Simulation summary

TiFe3Si2 (space group P-3m1) / DFT-r2SCAN / Ti 3d orbital occupancy per atom 3.0 / titanium 3d band centre (filled states only, valence band top at zero) -3.17 eV / Fe 3d orbital occupancy per atom 7.1 / iron 3d band centre (filled states only, valence band top at zero) -2.36 eV / Si 3p orbital occupancy per atom 2.9 / silicon 3p band centre (filled states only, valence band top at zero) -5.19 eV
Sc5TiIn6 (space group Immm) / DFT-r2SCAN / In 5p orbital occupancy per atom 2.5 / occupied In 5p band centre relative to E_F -2.65 eV
VNiRhPt (space group I-4m2) / DFT-r2SCAN / V 3d orbital occupancy per atom 3.8 / occupied V 3d band centre relative to E_F -2.38 eV / Ni 3d orbital occupancy per atom 8.8 / occupied Ni 3d band centre relative to E_F -1.85 eV / Rh 4d orbital occupancy per atom 8.3 / occupied Rh 4d band centre relative to E_F -3.05 eV
ZnN4H8Te (space group P2_1) / r2SCAN+rVV10 / Zn 3d orbital occupancy per atom 10 / zinc 3d band centre (filled states only, valence band top at zero) -5.92 eV / N 2p orbital occupancy per atom 3.9 / nitrogen 2p band centre (filled states only, valence band top at zero) -6.09 eV / H 1s orbital occupancy per atom 0.5 / hydrogen 1s band centre (filled states only, valence band top at zero) -7.42 eV
CaIr2 (space group P6_3/mmc) / DFT-r2SCAN / Ir 5d orbital occupancy per atom 8.1 / occupied Ir 5d band centre relative to E_F -2.86 eV
C20H12CuN2O4 (space group P2_1/c) / r2SCAN+rVV10 / C 2p orbital occupancy per atom 2.7 / carbon 2p band centre (filled states only, valence band top at zero) -5.47 eV / O 2p orbital occupancy per atom 4.7 / oxygen 2p band centre (filled states only, valence band top at zero) -3.60 eV
Sc12AgIn3 (space group P4/mmm) / DFT-r2SCAN / In 5p orbital occupancy per atom 2.9 / occupied In 5p band centre relative to E_F -1.88 eV
Ni6GaAs (space group P4/mmm) / DFT-r2SCAN / Ni 3d orbital occupancy per atom 8.9 / occupied Ni 3d band centre relative to E_F -1.98 eV / Ga 4s orbital occupancy per atom 1.3 / occupied Ga 4s band centre relative to E_F -7.65 eV / Ga 4p orbital occupancy per atom 2.5 / occupied Ga 4p band centre relative to E_F -4.43 eV
RhPtGe2 (space group P2_1/m) / DFT-r2SCAN / Rh 4d orbital occupancy per atom 8.4 / occupied Rh 4d band centre relative to E_F -3.06 eV / Pt 5d orbital occupancy per atom 8.9 / occupied Pt 5d band centre relative to E_F -4.19 eV / Ge 4s orbital occupancy per atom 1.4 / occupied Ge 4s band centre relative to E_F -9.31 eV
C18H13ClN2O (space group P-1) / r2SCAN+rVV10 / N 2p orbital occupancy per atom 3.8 / nitrogen 2p band centre (filled states only, valence band top at zero) -5.49 eV / Cl 3p orbital occupancy per atom 5.1 / chlorine 3p band centre (filled states only, valence band top at zero) -3.86 eV
LaCrGeO5 (space group Pbam) / r2SCAN+U / La 5d orbital occupancy per atom 1.1 / lanthanum 5d band centre (filled states only, valence band top at zero) -3.79 eV / La 4f orbital occupancy per atom 0.2 / lanthanum 4f band centre (filled states only, valence band top at zero) -2.82 eV / Cr 3d orbital occupancy per atom 4.1 / chromium 3d band centre (filled states only, valence band top at zero) -2.34 eV
Ba2Pd2As (space group C2/m) / r2SCAN+rVV10 / Ba 5p orbital occupancy per atom 6.0 / occupied Ba 5p band centre relative to E_F -13.75 eV / Pd 4d orbital occupancy per atom 9.5 / occupied Pd 4d band centre relative to E_F -2.72 eV / As 4s orbital occupancy per atom 1.7 / occupied As 4s band centre relative to E_F -10.72 eV